| Crystal | Symmetry | System | Functional | Remark | Result | expt. |
|---|---|---|---|---|---|---|
| Ti2SnN | R3m | - | r2SCAN | - | unscreened Drude ħω_p 4.53 eV; minimum Drude plasma frequency over polarization directions 2.66 eV; lowest plasmon frequency 15.44 eV; α_s (opaque sample) 44 %; visible transmittance T_vis at a film thickness of 10 nm 24 %; spectral width of the indefinite-permittivity range 0.00 eV | - |
| 4H(a)-tantalum diselenide | - | - | HSE06 | - | computed electronic band gap 0.00 eV | TaSe2 (phase not stated): band gap 0 eV (a metal, no gap) |
| La2Au3GaGe4 | P-4m2 | - | r2SCAN | - | La-5d N(E_F) per eV per La atom 0.22; La-4f N(E_F) per eV per La atom 0.11; Au-5d N(E_F) per eV per Au atom 0.078; Ga-4s N(E_F) per eV per Ga atom 0.063; Ga-4p N(E_F) per eV per Ga atom 0.096; Ge-4s N(E_F) per eV per Ge atom 0.037 | - |
| GdScO3 | Pnma | - | r2SCAN | - | magnetic moment 0.00 μ_B/atom | - |
| ZrTiSi | P-62m | - | r2SCAN | - | magnetic moment 0.00 μ_B/atom | - |
| AuGaS2 | P42/m | - | PBEsol | - | hole conductivity effective mass (directional harmonic mean) 0.881 m0; Hill-averaged shear modulus G_H 5.73 GPa; aggregate Young's modulus Y (VRH) 14.08 GPa; elastic constant C11 12.74 GPa; elastic constant C12 -2.27 GPa | - |
| Cs₃MnO₄ | I4̄2m | - | HSE06 | doubtful: two programs disagree under PBEsol | electron effective mass m* 1.87 m0 | - |
| L12 trinickel silicide | - | - | r2SCAN | - | principal component of the electric field gradient at the nickel site -5.10 ×10²¹ V/m²; EFG asymmetry (Ni) 0.00; Ni quadrupolar coupling constant C_Q (absolute value) 20.0 MHz; position of the highest-frequency peak in the nickel NQR spectrum 9.98 MHz; principal component of the electric field gradient at the silicon site 0.00 ×10²¹ V/m² | - |
| cubic Si(111)/hexagonal Al₅C₃N(0001) interface, fit 2 | - | - | r2SCAN+rVV10 | - | work of separation (WoS) 1.24 J/m^2; smallest cross-interface atomic separation 2.04 Å; interfacial dipole energy 1.52 eV | - |
| Na₃RhCl₆ (sodium hexachlororhodate(III)) | P3̄1c | hole carriers | r2SCAN + spin-orbit coupling | The holes are so heavy that they may hop rather than move in bands, which the calculation assumes | Seebeck coefficient (1e+18 cm⁻³ doping, 600 K) 803 μV K⁻¹; Seebeck coefficient (1e+19 cm⁻³ doping, 600 K) 605 μV K⁻¹; Seebeck coefficient (1e+20 cm⁻³ doping, 600 K) 406 μV K⁻¹; Seebeck coefficient (1e+21 cm⁻³ doping, 600 K) 204 μV K⁻¹ | - |
| Na₂CeCuF₈ | P1̄ | - | r2SCAN | - | hole effective mass along [100] 2.1 m0 | - |
| CaF2 | Fm-3m | (110) surface, ending in half a plane of CaF2 over CaF2, from the bulk band edges | HSE06 | - | surface ionization potential 8.87 eV | CaF2 (Fm-3m): surface ionisation energy 11.96 eV (printed as work function, counted from valence band top) |
| MgHgO₂ | R3̄m | V_Mg center | HSE06 | further charges may be stable | E_CBM - E(1+/0) 2.58 eV; E(1−/2−) - E_VBM 1.32 eV; E_CBM - E(1−/2−) 1.89 eV | - |
| Ag₂BiAlSe₄ | Pmn2₁ | - | r2SCAN+rVV10 | - | elastic shear modulus 10.2 GPa; Young's modulus 28.2 GPa; ν 0.39; mass per unit volume 5.95 g/cc; inverse volume compressibility 34.0 GPa; universal anisotropy index A^U 1.6 | - |
| NaLaPo₂ | R3̄m | - | r2SCAN+rVV10 | - | EFG asymmetry (Po) 0.00 | - |
| TaRe₂Ga | P4/mmm | in the TaMn₂Ga lattice | r2SCAN+SOC | - | density of electronic states g(E) within roughly 0.2 eV on either side of the Fermi level 0.669 states/eV per atom | - |
| AgAuSn₂ | P4/mmm | - | PBEsol | - | elastic constant C33 105.8 GPa; elastic constant C44 6.48 GPa; ν_H 0.472; polycrystalline longitudinal sound velocity 2.876 km/s; polycrystalline transverse sound velocity 0.658 km/s; Debye temperature from elastic constants 81.10 K | - |
| InGaSnF₆ | P3m1 | - | r2SCAN+rVV10 | - | n-type DOS effective mass 1.1 m0; N_c at 300 K 2.8e+19 per cm³; energy separation to the next conduction band 1.26 eV; hole effective mass m_h* 4.2 m0; hole density-of-states effective mass 7.0 m0; VB effective density of states at 300 K 4.6e+20 per cm³ | - |
| MgS | R3m | S vacancy, site 3a at 0 0 0.31 | r2SCAN with HSE06 band edges | - | E(2+/1+) - E_VBM 2.42 eV; E_CBM - E(2+/1+) 2.12 eV; E(1+/0) - E_VBM 2.46 eV; E_CBM - E(1+/0) 2.07 eV; E(0/1−) - E_VBM 4.48 eV; E_CBM - E(0/1−) 0.05 eV | - |
| Ca₂AgCoN₂ | Pmmm | - | r2SCAN | - | average cobalt spin moment with its induced spin polarisation included 1.34 μ_B | - |
| ZrRh₇ | Fm3̄m | - | r2SCAN | - | imaginary part of the interband dielectric function at 3 eV 17; imaginary part of the interband dielectric function at 5 eV 9.2 | - |
| cubic NiAl(111)/orthorhombic PdGe(011) interface | - | - | r2SCAN+rVV10 | - | work of separation (WoS) 2.95 J/m^2; smallest cross-interface atomic separation 2.31 Å; contact potential difference Φ(film) − Φ(substrate) -0.24 eV | - |
| C₁₁H₁₄ClNO | P1̄ | - | r2SCAN+rVV10 | - | average Bader charge of C 0.18 e; average Bader charge of H 0.06 e; average Bader charge of O -1.26 e; average Bader charge of N -1.31 e; average Bader charge of Cl -0.25 e | - |
| Cs₂NpI₅Br | I4mm | - | HSE06 | - | computed electronic band gap 2.19 eV | - |